Computed values

Within DFT-r2SCAN, SrCaSb2O4Cl2 (No. 38) is found to have a volume of 18.1 Å³/atom.

Within DFT-r2SCAN, GdCuAl (No. 189) is found to have a formation energy of -0.44 eV/atom.

Within HLE17, the (110) surface of Mn2As2O7 (C2/m) (15.7 Å film) (remark: not the ground state) is found to have a largest spin moment on one atom of 4.682 μB.

Within r²SCAN+rVV10, TiAl(101)/Ti-terminated Ti3SiC2(0001) (remark: this method failed its lab check) is found to have a work of separation of 4.04 J/m², a work of adhesion (at most twice the metal's surface energy) of 4.04 J/m² and a contact angle of 14 degrees.

Sc3CuAl3Si2 (No. 189) was studied in DFT-r2SCAN, where its mean Bader charge (Sc) equals 1.48 e, its mean Bader charge (Cu) equals -2.52 e, its mean Bader charge (Al) equals 1.04 e and its mean Bader charge (Si) equals -2.52 e.

Within DFT-r2SCAN, Ba2Bi2O5 (No. 14) is found to have a density of 7.56 g/cm³, an energy above competing phases of -21 meV/atom and a cohesive energy of 4.63 eV/atom.

C4H8Br2N4Zn (No. 14) was studied in r²SCAN+rVV10, where its electrons per atom (filled shells, Zn 3d) equals 10, its band centre from the valence band top (filled shells, Zn 3d) equals -5.01 eV, its electrons per atom (filled shells, C 2p) equals 2.7, its band centre from the valence band top (filled shells, C 2p) equals -4.82 eV, its electrons per atom (filled shells, N 2p) equals 3.5 and its band centre from the valence band top (filled shells, N 2p) equals -5.01 eV.

Within DFT-HSE06, the point defect Cu_Zn in smithsonite (zinc carbonate) (No. 167) is found to have a transition level above valence band (+1/0) of 0.45 eV, a transition level below conduction band (+1/0) of 5.38 eV, a transition level above valence band (0/-1) of 3.55 eV and a transition level below conduction band (0/-1) of 2.27 eV.

Within AM05, the point defect Ge_Nb in TlNbOF4 (No. 5) (1 out of 4) is found to have a net spin moment of the cell of 1 μB and a largest spin moment on one atom of 0.825 μB.

AcRuOsSi2 (No. 119) was studied in DFT-r2SCAN, where its field gradient Vzz (Ac) equals -45.8 ×10²¹ V/m², its field gradient's asymmetry (Ac) equals 0.00, its field gradient Vzz (Ru) equals 6.85 ×10²¹ V/m², its field gradient's asymmetry (Ru) equals 0.00, its quadrupole coupling size (Ru) equals 76.1 MHz and its highest NQR line (Ru) equals 22.8 MHz.

C21H28N2O6 (P1) was studied in r²SCAN+rVV10 shifted to the HSE06 gap, where its refractive index at long wavelengths equals 1.70, its electronic permittivity equals 2.90, its refractive index at 589 nm equals 1.75, its birefringence at long wavelengths equals 0.245, its birefringence at 589 nm equals 0.327 and its Abbe number equals 15.

Within r²SCAN+rVV10, C9H13CuIN9S3 (P-1) is found to have a bulk modulus of 12 GPa.